compound & space group & method & result \\
\hline
Mg$_2$BeHg$_9$S$_6$Te$_6$ & Cm & PET-OMAD-S (machine-learned potential) & unit-cell volume 1360 Å³; number of formula units Z 2 \\
KIrAu$_3$C$_6$N$_6$ & P312 & PBEsol & unit cell volume 304.0 Å³; number of formula units Z 1 \\
MoNb$_2$CN$_2$ & I4/mmm & r2SCAN & cell volume (12 atoms) 128.9 Å³ \\
BaPt$_4$In & F$\bar{4}$3m & LDA & unit cell volume (24 atoms) 451.2 Å³; volume per atom 18.80 Å³ \\
C$_{12}$H$_{16}$CdN$_2$Te$_8$ & C2/m & r2SCAN+D3(BJ) & unit cell volume 1290 Å³; number of formula units Z 2 \\
Rb2TlBaBi4O12 & P4/mmm & r2SCAN+rVV10 & conventional cell volume 305.8 Å³; number of formula units Z 1; volume per atom 15.29 Å³ \\
Ge3C & P-3m1 & PBE & conventional cell volume 142.9 Å³; number of atoms in the cell 8 \\
MgTe & F-43m & rSCAN & unit cell volume 270.0 Å³; number of atoms in the cell 8 \\
PbSnGePAs & P1 & LDA & cell volume V (5 atoms) 125.2 Å³ \\
KSc(CO$_3$)$_2$ & I$\bar{4}$2d & r2SCAN & unit cell volume 551.6 Å³; number of formula units Z 4; volume per atom 13.79 Å³ \\
Na$_2$InGa & F$\bar{4}$3m & PBE & conventional cell volume 382.2 Å³; number of formula units Z 4 \\
Sr2CoWO6 & Fm-3m & PBEsol & volume of the unit cell 485.9 Å³; number of atoms in the cell 40 \\
SrUNbO6 & P-31c & r2SCAN+U & volume of the conventional unit cell (Z = 2) 279.9 Å³ \\
BaAlBO3F2 & P63/m & HSE06 & cell volume V 195.9 Å³; number of atoms in the cell 16; volume per atom 12.25 Å³ \\
PtPdZnGa & P4mm & vdW-DF2 & volume of the conventional unit cell 65.91 Å³; number of formula units Z 1; volume per atom 16.48 Å³ \\
Y$_3$TaO$_7$ & Cmcm & PBE & unit cell volume (Z = 4) 588.8 Å³ \\
TaWRh$_3$Cu & R3m & LDA & cell volume (hexagonal axes) 253.6 Å³; number of formula units Z 3 \\
LiTaO$_3$ (lithium tantalate) & R$\bar{3}$c & PBE & conventional cell volume (hexagonal axes) 326.5 Å³; number of formula units Z 6; volume per atom 10.88 Å³ \\
MgZn$_2$S$_3$ & P3m1 & r2SCAN & cell volume 123.0 Å³; number of atoms in the cell 6 \\
stephanite (Ag$_5$SbS$_4$) & - & r2SCANh & unit cell volume (40 atoms) 852.4 Å³; volume per atom 21.31 Å³ \\
NaHf$_3$N$_4$ & R$\bar{3}$m & PBEsol & unit-cell volume (hexagonal axes, Z = 3) 291.8 Å³ \\
ThCr2Si2-type BaRu$_2$As$_2$ & - & SCAN & unit cell volume (10 atoms) 212.1 Å³ \\
InGa$_3$Te$_2$Se$_2$ & R3m & HSE06+D3(BJ) & unit cell volume (hexagonal axes) 650.5 Å³; number of atoms in the cell 24; volume per atom 27.10 Å³ \\
Cu$_2$CdPbTe$_4$ & I$\bar{4}$2m & MACE-MPA-0 (machine-learned potential) & unit cell volume 513.3 Å³; number of atoms in the cell 16 \\
MgScNO & P4/mmm & PBEsol & unit-cell volume (4 atoms) 41.86 Å³; volume per atom 10.46 Å³ \\
SrTiO$_3$ (strontium titanate) & R3m & MACE-MPA-0 (machine-learned potential) & unit cell volume (hexagonal axes, 15 atoms) 185.6 Å³ \\
C$_8$H$_{14}$Cl$_2$N$_2$O$_2$Pd & P$\bar{1}$ & r2SCAN+rVV10 & cell volume V 569.6 Å³; number of formula units Z 2 \\
Y$_3$HfAl$_8$ & P3m1 & MACE-MPA-0 (machine-learned potential) & unit-cell volume 234.7 Å³; number of formula units Z 1 \\
Ge$_3$S$_2$Se & C2/c & PBEsol & volume of the conventional unit cell (24 atoms) 476.1 Å³ \\
ZrSnSe$_2$S$_2$ & P2/m & PBE+D3(BJ) & unit cell volume 287.5 Å³; number of atoms in the cell 12 \\
ScSi$_2$ (scandium disilicide) & Cmcm & PET-OMat-S (machine-learned potential) & volume of the unit cell (12 atoms) 201.8 Å³ \\
Lu$_3$Ni$_4$Ir$_2$B$_3$ & C2 & PBE & unit cell volume (24 atoms) 333.4 Å³ \\